According to EAM (force field), the (010) surface of FeCoNi3 (space group Cmcm) (17.3 Å film) has a surface energy of 1.93 J/m². According to r²SCAN, the (001) surface plane of MgHgZn2S4 (space group I-42m, No. 121) has a surface energy of 0.69 J/m². At the RPBE level, the (001) surface plane of Ag4ZnGa (space group Pnma, No. 62) shows a surface energy of 0.59 J/m². At the DFT-LDA level, the (110) surface plane of TiV2Mo (space group Fm-3m, No. 225) (6.5 Å thick film) (remark: doubtful: it includes the strain energy of another functional's geometry) shows a surface energy of 2.74 J/m². At the SevenNet-l3i5 (machine-learned potential) level, the (001) surface plane of CoPt2 (space group Cmcm, No. 63) (3.8 Å thick film) shows a surface energy of 1.89 J/m². At the HSEsol level, the (11-20) surface plane of Sc6BiO12 (space group R-3, No. 148) (9.4 Å thick film) (remark: doubtful: it includes the strain energy of another functional's geometry) shows a surface energy of 1.35 J/m². At the r²SCAN level, the (10-10) surface plane of LiDySn (space group P63mc, No. 186) (terminated by 2 Dy over Li2Sn2) shows a surface energy of 1.27 J/m². According to HSEsol, the (101) surface of CaLa2Cu2O6 (space group I4/mmm) (3.7 Å film) (remark: doubtful: it includes the strain energy of another functional's geometry) has a surface energy of 1.04 J/m². At the r2SCAN+rVV10 level, the (010) surface plane of In5As3Se3 (space group Cm, No. 8) shows a surface energy of 0.63 J/m². At the r2SCAN+rVV10 level, the (011) surface plane of KLa2CuSe4 (space group Cmcm, No. 63) shows a surface energy of 0.67 J/m². At the r²SCAN level, the (100) surface plane of MnCo (space group Pmma, No. 51) (9.7 Å thick film) shows a surface energy of 3.20 J/m². According to r²SCAN, the (110) surface plane of chalcopyrite copper indium sulfide has a surface energy of 0.52 J/m². At the r²SCAN level, the (01-15) surface of ThB2C (space group R-3m) shows a surface energy of 1.96 J/m². At the r²SCAN level, the (010) surface plane of Hf2ZrPtAu2Al3 (space group Amm2, No. 38) (terminated by Hf over Au) shows a surface energy of 2.11 J/m². According to r²SCAN, the (001) surface plane of Sc3NS3 (space group Pnma, No. 62) has a surface energy of 0.55 J/m². According to r²SCAN, the (10-10) surface of Zn2Ga2O5 (space group P63/mmc) has a surface energy of 0.98 J/m². At the r²SCAN level, the (0001) surface of Gd2V2O2Se3 (space group R-3m) (another cut) (remark: perhaps lowered by a distortion) shows a surface energy of 1.70 J/m². At the r²SCAN level, the (100) surface plane of TlAgS2 (space group P2/c, No. 13) shows a surface energy of 0.21 J/m². At the r2SCAN+rVV10 level, the (001) surface plane of CuCd2GaTe4 (space group I-42m, No. 121) shows a surface energy of 0.54 J/m². According to r²SCAN, the (110) surface plane of MgTiCo4 (space group F-43m, No. 216) (terminated by a half-occupied layer of Co over MgTiCo2) has a surface energy of 2.23 J/m². At the r²SCAN level, the (10-11) surface plane of Ni3AlO6 (space group P-3m1, No. 164) shows a surface energy of 1.09 J/m². At the r2SCAN+SOC level, the (001) surface plane of BaIrP (space group Cmce, No. 64) (3.8 Å thick film) (remark: doubtful: it includes the strain energy of another functional's geometry) shows a surface energy of 1.19 J/m². According to r²SCAN, the (100) surface plane of Zr2TiZn3 (space group P4/mmm, No. 123) (terminated by a half-occupied layer of Zn over Zr2Ti) has a surface energy of 2.02 J/m². At the PET-OMAD-S (machine-learned potential) level, the (11-20) surface plane of Ta2NbWC4 (space group R3m, No. 160) (6.2 Å thick film) shows a surface energy of 3.10 J/m².